{"formula": "Ge3LaMo", "sg": "P63/mmc, No. 194", "xc": "r2SCAN with the coupling to phonons", "γ (r2SCAN) [mJ/(mol K²)]": 7.99}